Simulation summary

| crystal | symmetry | method | E_form [eV/atom] |
|---|---|---|---|
| Li2PdH4 | I4/mmm | DFT (PBE) | -0.36 |